First-principles data

* K₂Cu₂ThS₄ (C2/m), p-type carriers: HSE06 + spin-orbit coupling Seebeck coefficient (1e+18 cm⁻³ doping, 900 K) 694 μV K⁻¹, Seebeck coefficient (1e+19 cm⁻³ doping, 900 K) 495 μV K⁻¹, Seebeck coefficient (1e+20 cm⁻³ doping, 900 K) 297 μV K⁻¹, Seebeck coefficient (1e+21 cm⁻³ doping, 900 K) 105 μV K⁻¹
* PbSbF₇ (P1̄), n-type conduction: HSE06 + spin-orbit coupling Seebeck coefficient (1e+18 cm⁻³ doping, 900 K) -666 μV K⁻¹, Seebeck coefficient (1e+19 cm⁻³ doping, 900 K) -468 μV K⁻¹, Seebeck coefficient (1e+20 cm⁻³ doping, 900 K) -272 μV K⁻¹, Seebeck coefficient (1e+21 cm⁻³ doping, 900 K) -92 μV K⁻¹
* Cu₂CdGeTeSe₃ (Cm), p-type carriers: r2SCAN + spin-orbit coupling (remark: The undoped crystal's own electrons and holes change the coefficient by 10 μV/K or more up to 10¹⁸ per cm³ at 300 K, up to 10¹⁹ at 600 K and up to 10²⁰ at 900 K, and the second set's often at heavier doping and lower temperature too. Those values, of which some even have their sign reversed, hang on the gap, and on giving electrons and holes the same relaxation time. r2SCAN usually makes a gap too narrow. HSE06 gives these bands a gap of 0.72 eV) Seebeck coefficient (1e+18 cm⁻³ doping, 900 K) -86 μV K⁻¹, Seebeck coefficient (1e+19 cm⁻³ doping, 900 K) -11 μV K⁻¹, Seebeck coefficient (1e+20 cm⁻³ doping, 900 K) 253 μV K⁻¹, Seebeck coefficient (1e+21 cm⁻³ doping, 900 K) 144 μV K⁻¹
* Ag₃BiS₃ (R3c), p-type carriers: r2SCAN + spin-orbit coupling (remark: The undoped crystal's own electrons and holes change the coefficient by 10 μV/K or more up to 10¹⁸ per cm³ at 900 K, and the second set's often at heavier doping and lower temperature too. Those values hang on the gap, and on giving electrons and holes the same relaxation time. r2SCAN usually makes a gap too narrow. HSE06 gives these bands a gap of 1.28 eV) Seebeck coefficient (1e+18 cm⁻³ doping, 900 K) 347 μV K⁻¹, Seebeck coefficient (1e+19 cm⁻³ doping, 900 K) 357 μV K⁻¹, Seebeck coefficient (1e+20 cm⁻³ doping, 900 K) 177 μV K⁻¹